Q: What does DFT-r2SCAN give for Fe<sub>2</sub>TaHf (No. 123)?
A: The V<sub>zz</sub>(Hf) is 9.94 ×10²¹ V/m², the electric field gradient asymmetry η at the hafnium nucleus is 0.00, the absolute value of the nuclear quadrupole coupling constant of hafnium is 810 MHz, the highest pure quadrupole resonance frequency of hafnium is 174 MHz, the V<sub>zz</sub>(Ta) is -1.02 ×10²¹ V/m² and the electric field gradient asymmetry η at the tantalum nucleus is 0.00.

Task: estimate the MS2 result for L12 AuCu<sub>3</sub>.
Answer: a-axis lattice constant 3.710 Å
When AuCu3 (Pm-3m) is measured, a = 3.747 Å (L1_2).

Q: What does r2SCAN+rVV10 with HSE06 band edges give for AlInP<sub>2</sub>(001) [P-4m2] [zincblende (100)] covered by TiSi<sub>2</sub>(010) [Cmcm] (remark: this method failed a lab check: a barrier's change between two metals on one substrate)?
A: The n-type barrier height is 1.00 eV and the p-type barrier height is 1.19 eV.

Q: What does DFT-r2SCAN give for NbAlO<sub>4</sub> (No. 109) (at 300 kelvin)?
A: The median group speed of heat-conducting phonon modes is 4.4 km s⁻¹.

Q: What does r2SCAN+U+rVV10 give for Re<sub>2</sub>CrO<sub>8</sub> (No. 12)?
A: The average Bader volume of Cr is 8.8 Å³, the average Bader volume of Re is 11.0 Å³ and the average Bader volume of O is 14.6 Å³.

Q: What does r2SCAN+rVV10 with HSE06 band edges give for Ba<sub>2</sub>HfS<sub>4</sub>(001) [I4/mmm] covered by Ba<sub>3</sub>SnO(100) [Pm-3m] (remark: this method failed a lab check: a barrier's change between two metals on one substrate)?
A: The n-type barrier height is -0.962 eV and the p-type barrier height is 2.59 eV.

Task: estimate the DFT-r2SCAN result for NdCu₂Si₂ (I4/mmm).
Answer: V<sub>zz</sub>(Cu) -1.46 ×10²¹ V/m², electric field gradient asymmetry η at the copper nucleus 0.00, absolute value of the nuclear quadrupole coupling constant of copper 7.76 MHz, highest pure quadrupole resonance frequency of copper 3.88 MHz, V<sub>zz</sub>(Si) 1.67 ×10²¹ V/m² and electric field gradient asymmetry η at the silicon nucleus 0.00

Q: What does r2SCAN+rVV10 give for PuScCsBr<sub>6</sub> (No. 5)?
A: The net magnetization is 0.67 μB per atom.

Q: What does rev-vdW-DF2 give for PtS (No. 131)?
A: The formation energy from the elements is -0.43 eV/atom.
Experimentally, it has a formation enthalpy of -81.671 kJ/mol (298 K).

Q: What does DFT-r2SCAN give for RhYAs (No. 189)?
A: The V<sub>zz</sub>(Y) is 1.76 ×10²¹ V/m², the electric field gradient asymmetry η at the yttrium nucleus is 0.25, the V<sub>zz</sub>(Rh) is -2.88 ×10²¹ V/m² and the electric field gradient asymmetry η at the rhodium nucleus is 0.63.

Q: What does DFT-HSE06 give for the (010) surface of Cs2TlAs (P21/m) (5.0 Å film)?
A: The calculated lowest direct band-gap energy E<sub>dir</sub> is 0.906 eV.

Task: estimate the DFT-PBEsol result for CoVSi (No. 62) ((010) biaxial strain, ε = +3%).
Answer: density of electronic states g(E) within roughly 0.4 eV on either side of the Fermi level 0.766 states/eV per atom, E<sub>strained</sub> − E<sub>unstrained</sub> 18.10 meV atom⁻¹ and mean in-plane stress (negative in compression) 7.732 GPa

Task: estimate the r2SCAN+U result for K<sub>2</sub>NiN<sub>4</sub>O<sub>12</sub> (No. 9).
Answer: volume 13.9 Å³ per atom

Q: What does DFT-r2SCAN give for the V<sub>Hf</sub> (q = 0) defect (site 1 of 2) in Nb<sub>3</sub>TaHf<sub>2</sub>N<sub>6</sub> (No. 156) (48-atom cell, μ<sub>i</sub> = μ<sub>i</sub>(pure element))?
A: The defect formation enthalpy ΔH<sub>f</sub> is 2.43 eV.

Q: What does DFT-r2SCAN give for Ni<sub>2</sub>Mn (No. 63)?
A: The Mn atomic magnetic moment μ(Mn) is 3.57 Bohr magnetons.

Task: estimate the r2SCAN+rVV10 result for InZr2Te4 (P2/m).
Answer: elastic stiffness C44 13.0 GPa, elastic stiffness C55 15.4 GPa, elastic stiffness C66 25.0 GPa, elastic stiffness C15 2.4 GPa, elastic stiffness C25 -1.9 GPa and elastic stiffness C35 1.8 GPa